Computed values

Compound, Symmetry, Method, Remark, Cell volume V (Z = 2) [Å³]
AlMnSi, "P4_2/mmc, No. 131", HSE, doubtful, 96.01